Computed values

Compound	Functional	Remark	k_min(300 K) in the Cahill-Pohl model [W/mK]	Cahill-Pohl minimum thermal conductivity at high temperature [W/mK]	Compressional wave velocity [km/s]	Transverse sound speed cT [km/s]
Al0.63Zr0.37O1.685 glass	r2SCAN+rVV10	a learned potential made the glass	1.3	1.6	6.96	3.71
Al0.6Si0.4O1.7 glass	r2SCAN+rVV10	a learned potential made the glass	1.3	1.6	6.84	3.99
amorphous Si58Zn33Sr9 oxide	r2SCAN+rVV10	a learned potential made the glass	0.88	0.97	4.76	2.65
a-Si0.91Ti0.09Ox	r2SCAN+rVV10	a learned potential made the glass	1.0	1.1	5.51	3.34
Ge44Se38Te18 glass	r2SCAN+rVV10	a learned potential made the glass; its conductivities tend to be high	0.31	0.32	2.58	1.42
Ge35Se39Si26 glass	r2SCAN+rVV10	a learned potential made the glass; its conductivities tend to be high	0.47	0.49	3.54	2.03
Hf0.5Mg0.5O1.5 glass	r2SCAN+rVV10	a learned potential made the glass	1.0	1.1	5.26	2.70
Zr0.5Ti0.33W0.17O2.17 glass	r2SCAN+rVV10	a learned potential made the glass	0.99	1.1	5.31	2.80
Zr0.69Y0.31O1.845 glass	r2SCAN+rVV10	a learned potential made the glass	1.0	1.2	5.65	2.92
Hf0.56Si0.26La0.18O1.91 glass	r2SCAN+rVV10	a learned potential made the glass	0.85	0.94	4.65	2.40
Ga0.61Sn0.29Hf0.1O1.695 glass	r2SCAN+rVV10	a learned potential made the glass	1.0	1.2	5.50	2.87
Si0.84C0.16 glass (ρ = 2.512 g/cm³)	r2SCAN+rVV10	a learned potential made the glass	1.2	1.5	8.24	4.81